Calculated properties

triclinic CaNbF6 (space group P-1, #2) by r²SCAN shifted to the HSE06 gap -> theoretical onset energy in excess of the band gap Eg 0.11 eV, optical absorption edge at 10 μm⁻¹ (direct transitions only) 2.38 eV, direct optical absorption coefficient α at λ = 589 nm 0.00 per μm, ideal solar cell efficiency η (thickness L = 0.5 μm, direct absorption) 3.3 %
monoclinic Sc8OsAg2 (space group C2/m, #12) by DFT-r2SCAN -> reflectance (λ = 450 nm) 47 %, reflectance (λ = 550 nm) 48 %, reflectance (λ = 633 nm) 46 %, reflectance (λ = 650 nm) 46 %
tetragonal Mg3NbAu4 (space group P4/mmm, #123) by DFT (LDA) -> formation energy -0.49 eV/atom
monoclinic Cu5Ag2 (space group C2/m, #12) by DFT-r2SCAN -> real part of the dielectric function at 633 nm -11, absorptive part ε2 of the complex permittivity for 633 nm light 6.4
monoclinic Sr3Zn4Al2 (space group C2/m, #12) by DFT-r2SCAN -> reflectance (λ = 450 nm) 55 %, reflectance (λ = 550 nm) 64 %, reflectance (λ = 633 nm) 65 %, reflectance (λ = 650 nm) 65 %
orthorhombic Y4Sb3S (space group Cmmm, #65) by r²SCAN+rVV10 -> Vzz at the S nucleus 1.25 ×10²¹ V/m², quadrupole asymmetry parameter for sulfur 0.09, abs(CQ) for S 2.09 MHz, S NQR frequency ν_NQR (highest line) 1.05 MHz
Ru3Al2Si3 (space group P-1), Si on Al's site, site 2i at 0.42 0.67 0.06, in the growth that favours it most by r²SCAN with HSE06 band edges (remark: further charges may be stable) -> E_form at the VBM (q = +1) 0.07 eV, E_form at the VBM (q = 0) 0.67 eV
LaAu2O4 (space group C2/c) by DFT-r2SCAN -> rms displacement of La along the a axis at 298 K 0.078 Å, r.m.s. amplitude of vibration of lanthanum parallel to the b axis at 298 K 0.074 Å, u_rms of La along c at 298 K 0.076 Å, rms displacement of Au along the a axis at 298 K 0.075 Å, r.m.s. amplitude of vibration of gold parallel to the b axis at 298 K 0.069 Å, u_rms of Au along c at 298 K 0.075 Å
R-3c Al2O3(01-12) on P41212 SiO2(001) by r²SCAN+rVV10 with HSE06 band edges -> band offset VBM(Al2O3) − VBM(SiO2) 0.51 eV, band offset CBM(Al2O3) − CBM(SiO2) 1.15 eV
SrYAl6 (space group Pmm2) by DFT-r2SCAN -> modulus of rigidity (G) 36.1 GPa, elastic modulus 90.2 GPa, Poisson ratio 0.25, density ρ 3.28 g/cm^3, bulk modulus 59.4 GPa, elastic anisotropy index Aᵁ 0.78
orthorhombic YNi2Zn5 (space group Immm, #71) by DFT-r2SCAN -> ρλ figure of merit along the worst transport axis 13.5 ×10⁻¹⁶ Ω m²
RhSb2 (space group P21/c), at 300 K by DFT-r2SCAN -> κph 16 W/(m K), isotope-pure lattice thermal conductivity (LTC) 16 W/(m K), lattice thermal conductivity κL for 100 nm grains 8.3 W/(m K), thermal diffusivity due to phonons 9.0 mm²/s, constant-volume volumetric heat capacity ρc_v 1.78 MJ/(m³ K), heat-capacity-weighted anharmonic linewidth (% of frequency) 0.32
trigonal CsSb(AsO4)2 (space group P-3, #147) by DFT-r2SCAN -> effective mass of holes in the a–b plane 9.3 m_0, hole effective mass along [001] 2.5 m_0
orthorhombic Rb2Li14Pb3O14 (space group Immm, #71), p-type carriers by r²SCAN + SOC -> thermoelectric power at 300 K and a carrier density of 1e+18 cm⁻³ 708 uV/K, thermoelectric power at 300 K and a carrier density of 1e+19 cm⁻³ 510 uV/K, thermoelectric power at 300 K and a carrier density of 1e+20 cm⁻³ 314 uV/K, thermoelectric power at 300 K and a carrier density of 1e+21 cm⁻³ 138 uV/K
monoclinic SrCa4O5 (space group C2/m, #12), Sr-site vacancy (V(Sr)), under the most favorable growth conditions for the defect by r²SCAN with HSE06 band edges -> E_form at the VBM (q = +2) 3.48 eV, E_form at the VBM (q = +1) 3.62 eV, E_form at the VBM (q = -1) 4.13 eV, E_form at the VBM (q = -2) 5.45 eV
columbite-type magnesium metavanadate, vanadium-site vacancy (v(V)), under the most favorable growth conditions for the defect by r²SCAN with HSE06 band edges -> defect formation energy at mid-gap 5.97 eV
tetragonal YMg2ZrAu4 (space group P4/mmm, #123) by DFT-r2SCAN -> elastic modulus c11 162 GPa, elastic modulus c12 69.0 GPa, elastic modulus c13 88.9 GPa, elastic modulus c33 141 GPa, elastic modulus c44 27.1 GPa, elastic modulus c66 21.1 GPa
Ti2Sc2Co4Ge7 (space group I4/mmm, #139), statistically disordered mixed crystal by DFT-r2SCAN -> mean magnitude of ms(Co) inside atomic spheres 0.11 μB
trigonal Mg2HgZn5Se8 (space group P3m1, #156), under uniaxial strain of -1.5% in the [11-20] direction by DD-RSH-CAM -> theoretical band-gap energy 1.98 eV
monoclinic CaLaO2(O2) (space group Cm, #8) by DFT-r2SCAN -> magnetic moment 0.17 Bohr magnetons per atom
monoclinic Sr3CuIrO6 (space group C2/c, #15) by DFT-r2SCAN -> Vzz at the Cu nucleus -4.59 ×10²¹ V/m², quadrupole asymmetry parameter for copper 0.39, abs(CQ) for Cu 24.4 MHz, Cu NQR frequency ν_NQR (highest line) 12.5 MHz
Ti2GaN (0001) (P6_3/mmc) contact on CaPtO3 (110) (Cmcm) by r²SCAN+rVV10 with HSE06 band edges (remark: this method failed a lab check: a barrier's change between two metals on one substrate) -> Schottky barrier to the conduction band 2.13 eV, Schottky barrier to the valence band 0.98 eV
monoclinic V2WBr12 (space group C2/m, #12) by r²SCAN+U+rVV10 -> 3d orbital population per V atom (occupied states) 3.5, vanadium 3d band centre (filled states only, valence band top at zero) -1.89 eV, 5d orbital population per W atom (occupied states) 4.3, 4p orbital population per Br atom (occupied states) 5.3, bromine 4p band centre (filled states only, valence band top at zero) -2.28 eV
Cd8Se5Te3 (space group P3m1), neutral Se vacancy (site 3 of 5), 48-atom cell by DFT-HSE06 -> mean outward relaxation of the nearest neighbours around the defect -0.277 Å, displacement d_max of the most displaced host atom 0.722 Å